DFT results

ScNi₂Si₂ (103) (space group I4/mmm, tetragonal)
functional: r2SCAN
S adsorption energy (r2SCAN): -2.24 eV